First-principles data

Formula & Symmetry & Method & Result & measured \\
\hline
Lu$_4$Rh$_7$As$_6$ & Im$\bar{3}$m & r2SCAN & density 10.97 g/cm³; cohesive energy 5.34 eV/atom; states at Fermi level 0.39 per eV per atom & - \\
NaNbB2O6 & Cc & r2SCAN & density 2.87 g/cm³; energy above competing phases 41 meV/atom; cohesive energy 6.33 eV/atom & - \\
WCl$_4$ & P$\bar{1}$ & r2SCAN+U+rVV10 & density 4.37 g/cm³ & WCl4 (orthorhombic): density 4.624 g/cm³ \\
CaMnTeO$_6$ & P6$_3$22 & r2SCAN+U & density 4.69 g/cm³; energy above competing phases 10 meV/atom & - \\
TiH & Fm$\bar{3}$m & r2SCAN+rVV10 & density 4.49 g/cm³; energy above competing phases 51 meV/atom; cohesive energy 4.01 eV/atom; states at Fermi level 0.77 per eV per atom & - \\
Li$_2$CuSn & F$\bar{4}$3m & r2SCAN & density 5.32 g/cm³; energy above competing phases -11 meV/atom; cohesive energy 2.91 eV/atom; states at Fermi level 0.25 per eV per atom & - \\
BaMnBiSb & I4/mmm & r2SCAN & density 6.74 g/cm³; cohesive energy 3.31 eV/atom; states at Fermi level 0.123 per eV per atom & - \\
Pt$_7$ThO$_{16}$ & P$\bar{1}$ & r2SCAN & density 11.19 g/cm³; energy above competing phases 102 meV/atom; cohesive energy 4.74 eV/atom & - \\
LiBaAgSe$_2$ & P3m1 & r2SCAN+rVV10 & density 5.28 g/cm³; energy above competing phases 24 meV/atom; cohesive energy 3.89 eV/atom & - \\
Ti2SiC & P63/mmc & PBEsol & density 4.48 g/cm³; states at Fermi level 0.38 per eV per atom & - \\
ZrNiGa & P$\bar{6}$2m & r2SCAN & density 7.82 g/cm³; energy above competing phases -45 meV/atom; cohesive energy 5.09 eV/atom; states at Fermi level 0.29 per eV per atom & - \\
monoclinic Cl3FeRb & #15 & r2SCAN+U+rVV10 & density 3.26 g/cm³; energy above competing phases -18 meV/atom & - \\
ThU3S4 & Pm-3m & r2SCAN & density 9.88 g/cm³; energy above competing phases 14 meV/atom; cohesive energy 6.09 eV/atom; states at Fermi level 0.71 per eV per atom & - \\
Ni2Cu3Zn & P4mm & r2SCAN & density 9.09 g/cm³; energy above competing phases 52 meV/atom; cohesive energy 3.78 eV/atom; states at Fermi level 0.75 per eV per atom & - \\
CaAg$_2$Al$_3$ & P6/mmm & r2SCAN & density 4.86 g/cm³; energy above competing phases -28 meV/atom; cohesive energy 3.40 eV/atom; states at Fermi level 0.25 per eV per atom & - \\
L10-ordered MnGa & - & PBEsol & density 8.002 g/cm³; mean distance to the nearest neighbour 2.611 Å; lattice constant a 2.688 Å; lattice constant c 3.581 Å; mean distance from the Mn site to its 12 nearest neighbours 2.637 Å & - \\